First-principles data

Formula & Symmetry & Method & Result \\
\hline
S$_{9}$Sb$_{4}$Te$_{3}$Tl$_{12}$ & R3 & HSE06+D3 & cell volume V (hexagonal axes) 2391 Å³; number of formula units Z 3 \\
Ga$_{2}$In$_{2}$NSb$_{3}$ & P3m1 & PET-MAD-S 1.6 (machine-learned potential) & cell volume V (8 atoms) 213.2 Å³ \\
ZnO & Pa-3 & r2SCAN & cell volume V (16 atoms) 173.1 Å³ \\
Ag$_{5}$ClTe$_{2}$ & C2/m & r2SCAN & cell volume V 401.2 Å³; number of atoms in the cell 16 \\
AlMn$_{2}$Si & P4/mmm & r2SCAN & cell volume V (4 atoms) 46.57 Å³; volume per atom 11.64 Å³ \\
Sb$_{2}$Sn$_{4}$Zr$_{3}$ & C2 & r2SCAN & cell volume V (Z = 2) 409.7 Å³; volume per atom 22.76 Å³ \\
Gd5YAg4Al2 & I4/mmm & r2SCAN & cell volume V 581.0 Å³; number of atoms in the cell 24 \\
CCo$_{8}$F$_{9}$Mg$_{4}$NO$_{39}$Si$_{16}$ & P1 & r²SCAN+U+rVV10 & cell volume V (Z = 1) 1076 Å³ \\
BaFe$_{3}$Sn$_{6}$ & Cmcm & r2SCAN & cell volume V (40 atoms) 938.8 Å³ \\
CaFeLaO$_{6}$Sb & P1 & r²SCAN+U & cell volume V (20 atoms) 253.2 Å³; volume per atom 12.66 Å³ \\
hexagonal TeZn & P6$_{3}$mc & LDA & cell volume V (4 atoms) 106.8 Å³ \\
Cd$_{2}$CsF$_{6}$K & Pmc2$_{1}$ & r²SCAN+rVV10 & cell volume V 339.0 Å³; number of atoms in the cell 20 \\
MgIn3 & Pm-3m & MACE-MPA-0 (machine-learned potential) & cell volume V (4 atoms) 100.5 Å³ \\
FHfRbSe$_{2}$ & P2$_{1}$/m & r²SCAN+rVV10 & cell volume V (10 atoms) 262.0 Å³; volume per atom 26.20 Å³ \\
Ta3AlB8 & P6/mmm & LDA & cell volume V (Z = 1) 105.2 Å³ \\
Sr2PtNi3 & R-3m & HSE06 & cell volume V (hexagonal axes) 315.9 Å³; number of atoms in the cell 18 \\
Cl$_{4}$PbTl$_{2}$ & C2/m & PBEsol & cell volume V 471.7 Å³; number of atoms in the cell 14 \\
pyrite-type MgSe$_{2}$ & Pa-3 & r2SCAN & cell volume V (12 atoms) 270.0 Å³; volume per atom 22.50 Å³ \\
O$_{8}$Sr$_{2}$Ti$_{3}$ & C2/m & MACE-MPA-0 (machine-learned potential) & cell volume V 353.6 Å³; number of atoms in the cell 26; volume per atom 13.60 Å³ \\
PtSi$_{2}$V$_{2}$ & Immm & HISS & cell volume V 136.3 Å³; number of formula units Z 2 \\
N$_{3}$RuTiZr & P312 & HISS & cell volume V (12 atoms) 125.1 Å³ \\
GeSi$_{3}$ & P2$_{1}$/m & PBE & cell volume V 169.1 Å³; number of formula units Z 2 \\
Hg3STe2 & P3m1 & PBEsol & cell volume V 188.9 Å³; number of formula units Z 1 \\
ordered Zn$_{0.75}$Cd$_{0.25}$S & P-43m & PET-OMAD-S (machine-learned potential) & cell volume V 164.1 Å³; number of atoms in the cell 8 \\